Simulation summary

Ga(010) on SrF2(110) (fluorite structure) by r2SCAN+rVV10 => interfacial spacing d 2.68 Å
TaN(100)/1L SnS contact by r2SCAN+rVV10 (remark: the sheet didn't stay whole) => height of the monolayer above the substrate surface 2.749 Å, work function Φ of the contact 3.158 eV
HfO₂(1̄11) (baddeleyite type) covered by In(101) by r2SCAN+rVV10 => interfacial spacing d 2.26 Å
ZrO₂(111) (baddeleyite type) covered by Ag(111) by r2SCAN+rVV10 => interfacial spacing d 2.20 Å
TaN(100)/1L ZrS₃ contact by r2SCAN+rVV10 (remark: the sheet didn't stay whole) => height of the monolayer above the substrate surface 2.458 Å, work function Φ of the contact 3.166 eV, vacuum level change (sheet-covered minus bare surface) 1.615 eV
wolframite-structured ZnWO₄(010) covered by Ag(111) by r2SCAN+rVV10 => interfacial spacing d 2.46 Å
TiO₂(001) (brookite type) covered by Pd(001) by r2SCAN+rVV10 => interfacial spacing d 1.87 Å
In₂O₃(0001) (corundum type) covered by Au(001) by r2SCAN+rVV10 => interfacial spacing d 2.17 Å